DFT results

- orthorhombic K₂TiS₃ (space group Cmcm): r²SCAN density ρ 2.31 g/cm^3, decomposition energy (negative if stable) -33 meV per atom, crystal binding energy relative to isolated atoms 4.14 eV/atom
- tetragonal gadolinium arsenate (space group I4₁/amd): r²SCAN density ρ 6.04 g/cm^3, decomposition energy (negative if stable) -198 meV per atom, crystal binding energy relative to isolated atoms 5.61 eV/atom
- monoclinic potassium fluoroselenite (space group P2₁/m): r2SCAN+rVV10 density ρ 3.19 g/cm^3, decomposition energy (negative if stable) -22 meV per atom, crystal binding energy relative to isolated atoms 3.73 eV/atom
- trigonal NaCuZnTe₂ (space group P3m1): r²SCAN density ρ 5.24 g/cm^3, crystal binding energy relative to isolated atoms 2.75 eV/atom
- triclinic LiLa₂MnO₆ (space group P1̄): r²SCAN density ρ 6.39 g/cm^3, crystal binding energy relative to isolated atoms 5.82 eV/atom
- LiCuSbO4 (space group C2/c): r2SCAN+D4 density ρ 5.35 g/cm^3, decomposition energy (negative if stable) 103 meV per atom
- Cs2NaFe3O6 (space group C2): r²SCAN density ρ 4.56 g/cm^3, crystal binding energy relative to isolated atoms 4.55 eV/atom
- tetragonal Cs₄Ag₂Te₃ (space group I4̄): r²SCAN density ρ 4.62 g/cm^3, decomposition energy (negative if stable) 24 meV per atom, crystal binding energy relative to isolated atoms 2.59 eV/atom
- InHf2SbTe2 (space group P-4m2): r2SCAN+rVV10 density ρ 9.89 g/cm^3, crystal binding energy relative to isolated atoms 4.62 eV/atom, total density of states (TDOS) at EF 0.139 per eV per atom
- orthorhombic LiGaSi₂O₆ (space group Aea2): r²SCAN density ρ 2.92 g/cm^3, decomposition energy (negative if stable) 27 meV per atom, crystal binding energy relative to isolated atoms 5.78 eV/atom
- trigonal TaRh₂B₂ (space group P3₁): GGA-PBE density ρ 11.88 g/cm^3, decomposition energy (negative if stable) -21 meV per atom, crystal binding energy relative to isolated atoms 7.01 eV/atom, total density of states (TDOS) at EF 0.41 per eV per atom
- Mg2BeSi3N6 (space group P21): r²SCAN density ρ 3.19 g/cm^3, crystal binding energy relative to isolated atoms 5.51 eV/atom
- monoclinic Ca₄Cu₂ZnSi₃ (space group P2₁/m): r²SCAN density ρ 3.28 g/cm^3, decomposition energy (negative if stable) 16 meV per atom, crystal binding energy relative to isolated atoms 3.60 eV/atom, total density of states (TDOS) at EF 0.19 per eV per atom
- orthorhombic Li₂Mn₃CuP₃ (space group Pmmn): r²SCAN density ρ 3.98 g/cm^3, decomposition energy (negative if stable) 14 meV per atom, crystal binding energy relative to isolated atoms 3.61 eV/atom
- rhombohedral LaScF₆ (space group R3̄m): r²SCAN density ρ 4.77 g/cm^3, crystal binding energy relative to isolated atoms 5.91 eV/atom
- tetragonal neodymium oxybromide (space group P4/nmm): GGA-PBE density ρ 5.40 g/cm^3, decomposition energy (negative if stable) -107 meV per atom
- CeAsTe (space group Pnma): r²SCAN density ρ 6.77 g/cm^3, decomposition energy (negative if stable) -47 meV per atom, crystal binding energy relative to isolated atoms 4.46 eV/atom, total density of states (TDOS) at EF 0.07 per eV per atom
- TaV4Mn5 (space group I4/mmm): r²SCAN density ρ 8.09 g/cm^3, decomposition energy (negative if stable) 50 meV per atom, crystal binding energy relative to isolated atoms 4.43 eV/atom, total density of states (TDOS) at EF 0.55 per eV per atom
- tetragonal manganese tetrafluoride (space group I4₁md): r²SCAN density ρ 3.83 g/cm^3, decomposition energy (negative if stable) -107 meV per atom, crystal binding energy relative to isolated atoms 3.92 eV/atom
- Sc2NiGe (space group P21/m): GGA-PBE density ρ 5.09 g/cm^3, decomposition energy (negative if stable) 29 meV per atom, crystal binding energy relative to isolated atoms 4.89 eV/atom, total density of states (TDOS) at EF 0.26 per eV per atom
- LaFe3 (space group P63/mmc): GGA-PBE density ρ 6.97 g/cm^3, decomposition energy (negative if stable) 121 meV per atom, crystal binding energy relative to isolated atoms 4.62 eV/atom, total density of states (TDOS) at EF 1.23 per eV per atom
- hexagonal potassium hexafluorotantalate (space group P6₃/mmc): r²SCAN density ρ 2.95 g/cm^3, decomposition energy (negative if stable) 14 meV per atom
- rhombohedral cesium germanium trichloride (space group R3m): r2SCAN+rVV10 density ρ 3.37 g/cm^3, decomposition energy (negative if stable) -16 meV per atom, crystal binding energy relative to isolated atoms 3.35 eV/atom [experimental value: CsGeCl3 (hexagonal): density 3.15 g/cm³ (298 K)]
- tetragonal PbGeO₄ (space group I4₁/a): r²SCAN density ρ 8.42 g/cm^3, decomposition energy (negative if stable) 79 meV per atom, crystal binding energy relative to isolated atoms 4.34 eV/atom